r2SCAN meta-GGA predicts that MgZn3O4 in I4/mmm has an E_onset (α = 10 μm⁻¹) of 3.969 eV, a 589 nm reflectivity of 12.28 %, a RI at 589 nm of 2.079, an imaginary part of the refractive index at 589 nm of 0.000, a RI at 193 nm of 2.315 and an imaginary part of the refractive index at 193 nm of 0.743.

rVV10 gives Ac2H2ClFI2 in R3m (2 + 2 superlattice) an E_form of -2.04 eV per atom.

r²SCAN+U+rVV10 predicts that VCl2 in P-3m1 has an E_exf per unit area of 13.5 meV/Å^2, an energy per atom required to isolate a layer from the bulk of 50 meV/atom, a monolayer E_vac − E_VBM of 6.01 eV and a 1L electron affinity of 2.71 eV.

HSE06 hybrid DFT predicts that SnO2 in Cc has a theoretical energy gap of 3.94 eV. When SnO2 (tetragonal, P42/mnm) is measured, the band gap is 3.6 eV.

r2SCAN meta-GGA gives Zr2Fe3Ni(01-12) in R-3m a γ_surf of 2.41 J/m².

MVS gives an atomically thin sheet of NbS2Br2 in C2/m (layer number N = 1) an E_vac − E_VBM of 6.00 eV.

r2SCAN meta-GGA gives La4PdAgAu2 in R-3m an interband ε2 at 0.5 eV of 56, an interband ε2 at 0.75 eV of 26, an interband ε2 at 1 eV of 19, an interband ε2 at 1.25 eV of 15, an interband ε2 at 1.5 eV of 13 and an interband ε2 at 2 eV of 14.

r2SCAN meta-GGA predicts that HfNb3(PO4)6 in R3 has a hull distance of 0.0 meV/atom, a crystal binding energy relative to isolated atoms of 6.06 eV per atom, a calculated density of 3.45 g/cc and a formation energy with SOC of -2.706 eV per atom.

r2SCAN meta-GGA predicts that YAgCuZn in F-43m has a DOS near EF (about ±0.2 eV) of 0.660 states/eV per atom and a mean carrier speed at the Fermi energy of 5.196 10⁵ m/s.

r2SCAN meta-GGA predicts that Sr2As2O2Se3 in C2/m (remark: doubtful) has a mean high-frequency relative permittivity of 10.83 and a n∞ (orientational average) of 3.290.

r²SCAN+D3(BJ) predicts that InB3N4 in P-4m2 has a mean atomic volume of 7.7 A^3/atom.

r²SCAN+rVV10 with HSE06 band edges gives V(H) in C15H15NSe2 in P-1 (crystallographic site 2i, (x, y, z) = (0.05, 0.47, 0.38)) a (+1/0) donor level above the valence band of 0.45 eV, a (+1/0) donor level below the conduction band of 3.35 eV, a (0/-1) acceptor level above the valence band of 2.92 eV and a (0/-1) acceptor level below the conduction band of 0.88 eV.

r²SCAN+D4 gives HAsO3 in P1 a shear modulus μ of 38 GPa and a Young modulus of 98 GPa.

r2SCAN meta-GGA gives CuBe2GaSe4 in I-42m a me* (∥ ab) of 0.52 m₀ and a conduction-band effective mass along c of 0.44 m₀.

r2SCAN meta-GGA predicts that VGeSb in P4/nmm has a D(EF) with spin-orbit interaction of 0.26 per eV per atom.

r2SCAN meta-GGA predicts that Ba3AuIn2 in C2/c has an E_form of -0.59 eV per atom.